Simulation summary

1. Si2CN4 (Aea2), -1% biaxial strain in the (001) plane: r2SCAN+D4 E_strain 2.974 meV per atom, mean in-plane stress σ∥ (positive = tensile) -3.526 GPa
2. VRhZn (P4/nmm), -3% biaxial strain in the (001) plane, other dimensions held: DFT-r2SCAN E_strain 36.81 meV per atom, mean in-plane stress σ∥ (positive = tensile) -15.77 GPa